With BEEF-vdW, we obtain for rhombohedral magnesium lanthanum iron selenide (MgLa2FeSe6) (R-3) (remark: doubtful: it includes the strain energy of another functional's geometry) a formation energy from the elements of -1.16 eV/atom. With r2SCAN shifted to the HSE06 gap, we obtain for tetragonal intermetallic Zr2Pd2AlBi (I-42d) a n(0) of 4.48, an ion-clamped dielectric constant of 20.1, an index of refraction at 589 nm of 5.38, a long-wavelength Δn of 0.039, a birefringence at 589 nm of 0.380 and an energy at which direct absorption first reaches 1 per micrometre of 0.91 eV. Calculations on monoclinic manganese titanium sulfide (MnTiS4) (C2/m) with r2SCAN+rVV10 yield a net spin moment of 0.00 Bohr magnetons per atom. Calculations on hexagonal intermetallic Cu2Sn3 (P6_3/mmc) with r2SCAN meta-GGA yield an imaginary part of the interband dielectric function at 3 eV of 11 and an imaginary part of the interband dielectric function at 5 eV of 5.4.